First-principles data

Crystal & Space group & Method & Result \\
\hline
CdIr$_{2}$Ga$_{2}$ & P4/mbm, no. 127 & DFT-r2SCAN & unit-cell volume 154.5 Å³; number of formula units Z 2; volume per atom 15.45 Å³ \\
TiRe$_{2}$ & P6$_{3}$/mmc, no. 194 & DFT-PBEsol & unit-cell volume 190.8 Å³; number of formula units Z 4 \\
WS$_{2}$ (tungsten disulfide) & P6$_{3}$/mmc, no. 194 & SevenNet-l3i5+D3(BJ) (machine-learned potential) & unit-cell volume (Z = 2) 105.1 Å³ \\
AuIF$_{6}$ & Fm-3m, no. 225 & DFT-PBEsol & unit-cell volume (Z = 4) 674.6 Å³; volume per atom 21.08 Å³ \\